DFT results

DFT (r2SCAN) predicts that MgZr2Pt4Zn (space group R-3m) has a theoretical band gap of 0.0 eV. PBEsol+DMFT gives Ca2 Fe1 O6 Ta1 (space group P4/mmm) a largest lasting moment of a d shell in the paramagnet of 4.599 μB and a largest instantaneous moment of a d shell of 4.637 μB. DFT (r2SCAN) predicts that Co1 Sc2 (space group I4/mcm) has an interband ε2 (0.5 eV) of 65, an interband ε2 (0.75 eV) of 41, an interband ε2 (1 eV) of 31, an interband ε2 (1.25 eV) of 28, an interband ε2 (1.5 eV) of 24 and an interband ε2 (2 eV) of 21. r2SCAN+rVV10 predicts that β-GeS2 (space group P21/c) (at 300 K) has a median free path (heat carriers) of 17 nm, a median speed (heat carriers) of 1.5 km/s and a median lifetime (heat carriers) of 12 ps. rVV10 predicts that Re1 Se2 Te2 W1 (space group P3m1) has a theoretical band gap of 0.0 eV. hybrid DFT (HSE06) gives a Tb atom occupying a Cd lattice site in Cd1 Cu4 S8 Sn2 Zn1 (space group P-42m) (remark: 4f levels left out) a transition level above valence band (+1/0) of 1.12 eV and a transition level below conduction band (+1/0) of 0.01 eV. DFT (r2SCAN) predicts that Nb1 Rh5 (space group Cmmm) has an elastic constant (C44) of 182 GPa, an elastic constant (C55) of 190 GPa and an elastic constant (C66) of 178 GPa. HSEsol gives O4 W1 Zn1 (space group P2/c) (at the lattice parameters of MnWO4) a theoretical band gap of 4.3 eV. r2SCAN+rVV10 with HSE06 band edges gives a hexagonal MoS2(0001)/rhombohedral Bi2GeTe4(0001) heterostructure a valence offset (film less substrate) of -0.562 eV and a conduction offset (film less substrate) of 0.541 eV. r2SCAN+rVV10 gives cubic C(111) grown on rhombohedral Te4O9(0001) a shortest distance across of 1.38 Å. r2SCAN+rVV10 predicts that Cl8 Cs3 K1 Zn2 (space group P-3m1) has an energy above hull of 33 meV/atom, a cohesive energy of 3.21 eV/atom and a density of 3.11 g/cm³. DFT (r2SCAN) gives Ca1 Ge2 Ir2 (space group I4/mmm) a phonon-limited resistivity at 300 K of 15 μΩ cm.